At the DFT (PBEsol) level, Mg1 Pd2 Ru1 (space group P4/mmm) shows a volume of the unit cell (4 atoms) of 58.35 Å³. At the r²SCAN+rVV10 level, Ag2InS2Cl (space group Cmc21) shows a volume of the unit cell of 579.6 Å³, a number of formula units Z of 4 and a volume per atom of 24.15 Å³. At the r²SCAN+SOC level, Ba3 Cu2 Si4 (space group C2/m) shows a volume of the unit cell of 454.6 Å³, a number of atoms in the cell of 18 and a volume per atom of 25.26 Å³. According to DFT (PBEsol), Ca1 Cu4 P2 (space group R-3m) has a volume of the unit cell (hexagonal axes) of 301.3 Å³, a number of atoms in the cell of 21 and a volume per atom of 14.35 Å³. At the DFT-LDA level, Ba1 Mg2 P2 (space group P-3m1) shows a volume of the unit cell (Z = 1) of 119.6 Å³ and a volume per atom of 23.91 Å³. According to GFN1-xTB (tight binding), Ga1 In2 P3 (space group P3m1) has a volume of the unit cell (Z = 1) of 149.2 Å³. According to r²SCAN+U, Bi2 Ce1 O4 Te1 (space group P4/mmm) has a volume of the unit cell of 142.7 Å³ and a number of formula units Z of 1. According to r²SCAN+SOC, Ag1 Ga1 Te2 (space group R3m) has a volume of the unit cell (hexagonal axes, Z = 3) of 376.5 Å³ and a volume per atom of 31.38 Å³.